Calculated properties

Crystal  Space group  Theory  Remark  Total magnetic moment per formula unit [μB]
Fe2LiSi  Fm-3m  DFT (r2SCAN)  another spin order may be lower  5.46
FeNa2O2  P-3m1  TASK  not the ground state  4.72
Mn6PtSn6  Amm2  r²SCAN+rVV10  -  7.29
AmCl2  P21/c  PBEsol+U+SOC  another spin order may be lower  6.72
Ir3Co5  C2/c  DFT (r2SCAN)  -  10.82
In6Ni11Co  Cm  DFT-PBEsol  -  0.00
Ti3Ge3Sb2S  P21/m  DFT (r2SCAN)  -  0.00
SrCaTa4Si8O28  P1  DFT (r2SCAN)  -  0.00
Pd3Co2In2  C2/m  PBEsol+SOC  another spin order may be lower  3.13
NH4GaBr2  P1  DFT (r2SCAN)  -  0.00
NiFeZr4  P4/mmm  DFT (r2SCAN)  another spin order may be lower  1.34
Bi7PmLa7IO32  P1  DFT (r2SCAN)  4f moments left out  0.00